Calculated properties

crystal	space group	method	result
Li3Lu4Mg3Ni4Bi7	R3	r²SCAN	cell volume V (hexagonal axes, Z = 3) 1467 Å³; volume per atom 23.28 Å³
Sc6MnAs2	P-62m	PET-OMat-S (machine-learned potential)	cell volume V (Z = 1) 180.5 Å³
LuScC3N6	R3	HSE12s	cell volume V (hexagonal axes, Z = 3) 476.3 Å³
magnesium bismuthide	I-42d	r²SCAN	cell volume V (Z = 4) 627.6 Å³
Mg2Pt4AlGa3	Fmm2	r²SCAN	cell volume V 1334 Å³; number of formula units Z 8
MAX-phase Ti2CGa	-	PET-OMat-S (machine-learned potential)	cell volume V (8 atoms) 110.6 Å³
VPbS2	P6_3/mmc	PET-OMAD-S (machine-learned potential)	cell volume V 155.2 Å³; number of atoms in the cell 8
ZnSi(OH)6	P1	r2SCAN+rVV10	cell volume V (Z = 2) 190.7 Å³